{"compound": "Cu1 In1 O3 S1 Sr2", "space_group": "No. 129", "system": "(1 0 0) facet, top layer Cu1 In1 O3 S1 Sr2, then Cu1 In1 O3 S1 Sr2", "method": "r²SCAN", "surface formation energy [J m-2]": 0.8}
{"compound": "α-WO3", "space_group": "No. 130", "method": "GGA-PBEsol", "average nearest-neighbor distance ⟨d_NN⟩ [Å]": 1.837, "min. internuclear distance [Å]": 1.772}
{"compound": "F2 I1 Na1 O2", "space_group": "No. 63", "method": "r²SCAN", "non-SOC r2SCAN band gap [eV]": 4.98}
{"compound": "Li1 Np1 Se4 U1", "space_group": "No. 74", "method": "r2SCAN+rVV10", "magnetic moment at the U site [μ_B]": 2.12, "magnetic moment at the Np site [μ_B]": 3.63}
{"compound": "antimonselite (Sb2Se3)", "system": "antisite antimony on the selenium sublattice, Wyckoff 4c, x = 0.37, y = 0.25, z = 0.55", "method": "r2SCAN+rVV10 with HSE06 band edges", "transition level (-1/+1) above E_v [eV]": 0.73, "transition level (-1/+1) below E_c [eV]": 0.68}
{"compound": "Cr2 Mn1 O6 Ti1", "space_group": "No. 146", "method": "r2SCAN+U", "saturation magnetisation μ_0M_s [T]": 0.11}
{"compound": "ordered Sr0.75Ca0.25O", "space_group": "No. 65", "system": "nitrogen on the oxygen site, site multiplicity 4, Wyckoff letter h, frac. coords 0.26 0 0.5", "method": "r2SCAN with HSE06 band edges", "ZPL position for hole capture by a center of charge -1 [eV]": 2.47, "lattice relaxation energy for hole capture by the -1 charge state [eV]": 0.89, "average phonon energy for hole capture in charge state -1 [meV]": 44, "lower limit on the Huang–Rhys factor for hole capture by a center of charge -1": 20.2, "classical barrier ΔE_b for non-radiative hole capture in the -1 charge state [eV]": 0.71, "vertical emission energy for radiative hole capture by the -1 state [eV]": 1.58}
{"compound": "Al1 Mg14 Y1", "space_group": "No. 38", "method": "r²SCAN", "volume [Å3/atom]": 23}
{"compound": "ordered Mg0.125Zn0.875Se", "space_group": "No. 216", "system": "chromium on the magnesium site", "method": "r2SCAN with HSE06 band edges", "spectral width of the emission at T = 300 K (e⁻ capture, initial q = +1) [eV]": 0.29}
{"compound": "Ge3 Pd2 Ta1", "space_group": "No. 19", "method": "r²SCAN", "volumetric mass density [g cm⁻³]": 10.21, "signed distance to the hull of all other phases (positive above) [meV atom⁻¹]": 188, "cohesive energy of the solid [eV/atom]": 4.83, "DOS at the Fermi level [per eV per atom]": 0.23}
{"compound": "Ba2 Re6 S11", "space_group": "No. 167", "method": "r²SCAN", "heat of formation [eV/atom]": -1.1}
{"compound": "Bi1 Se3 Y1", "space_group": "No. 160", "method": "r2SCAN and r2SCAN+rVV10", "remark": "signs depend on the cell's orientation", "purely electronic Pockels coefficient r33 [pm/V]": 6.38, "purely electronic Pockels coefficient r22 [pm/V]": -3.12, "purely electronic Pockels coefficient r51 [pm/V]": -2.63, "purely electronic Pockels coefficient r13 [pm/V]": -1.80}
{"compound": "Al3 B1 Sb7 Sc3", "space_group": "No. 160", "method": "GGA-PBEsol", "calculated electronic band gap [eV]": 0.0}
{"compound": "2H-WS2", "system": "carbon on the sulfur site", "method": "DD-RSH-CAM", "remark": "further charges may be stable", "zero-phonon line for electron capture in charge state 0 [eV]": 0.86, "reorganisation energy λ for electron capture by a centre of charge 0 [eV]": 0.08, "average phonon energy for electron capture in charge state 0 [meV]": 67, "lower-bound Huang-Rhys factor for capture of an electron by the defect with charge 0": 1.3, "classical barrier for electron capture by multiphonon emission at a center of charge 0 [eV]": 1.75, "PL peak position for radiative electron capture by the 0 charge state [eV]": 0.77}
{"compound": "Co5 Cu1 Hf6", "space_group": "No. 71", "method": "r²SCAN", "magnitude of the Hf spin magnetic moment with spin-orbit coupling [μ_B]": 0.20, "magnitude of the Co spin magnetic moment with spin-orbit coupling [μ_B]": 1.44, "net spin magnetic moment including spin–orbit interaction [μB per formula unit]": 4.25}
{"compound": "Ba3Si2As4", "space_group": "C2/c", "system": "Se on As's site, site 8f at 0.24 0.43 0.25, in the growth that favours it most", "method": "r2SCAN+rVV10 with HSE06 band edges", "formation energy with the Fermi level at midgap [eV]": 0.61}
{"compound": "Ag1 Si1 Y1", "space_group": "No. 194", "method": "HSE", "lowest zone-centre optic mode frequency (negative when imaginary) [cm-1]": -110.0}
{"compound": "Al6 Zn1", "space_group": "No. 63", "method": "r²SCAN", "average partial charge on zinc by Bader partitioning [e]": -1.58, "average partial charge on aluminum by Bader partitioning [e]": 0.26}
{"compound": "Al1 Bi2 K2 Na1", "space_group": "No. 72", "method": "r2SCAN+rVV10", "absolute value of eQV_zz/h at the sodium nucleus [MHz]": 1.64, "highest-frequency Na NQR line [MHz]": 0.825, "aluminum electric field gradient (V_zz) [×10²¹ V/m²]": 0.45, "EFG asymmetry parameter η at the Al site": 0.58, "absolute value of eQV_zz/h at the aluminum nucleus [MHz]": 1.60, "highest-frequency Al NQR line [MHz]": 0.454}
{"compound": "Au2 Rb2 Se4 Th1", "space_group": "No. 12", "method": "r2SCAN+rVV10", "average partial charge on rubidium by Bader partitioning [e]": 0.79, "average partial charge on gold by Bader partitioning [e]": -0.13, "average partial charge on thorium by Bader partitioning [e]": 2.21, "average partial charge on selenium by Bader partitioning [e]": -0.89}
{"compound": "RuTe2(111) on top of ZrCl2(0001)", "method": "r2SCAN+rVV10 with HSE06 band edges", "valence band lineup (RuTe2 measured from ZrCl2) [eV]": -0.73, "conduction band lineup (RuTe2 measured from ZrCl2) [eV]": -1.40}
{"compound": "Rh(111) on NbC(100)", "method": "r2SCAN+rVV10", "work of separation per unit area [J m-2]": 3.44, "shortest film–substrate distance [Å]": 2.07, "junction contact potential [eV]": 1.62}
{"compound": "Ag5 Zn3", "space_group": "No. 65", "method": "r²SCAN", "ρλ figure of merit along the worst transport axis [×10⁻¹⁶ Ω m²]": 11.0}
{"compound": "As2 Br12 Cs5", "space_group": "No. 166", "method": "r2SCAN+rVV10", "average on-site harmonic force constant for cesium [N/m]": 25, "average on-site harmonic force constant for arsenic [N/m]": 121, "average on-site harmonic force constant for bromine [N/m]": 44}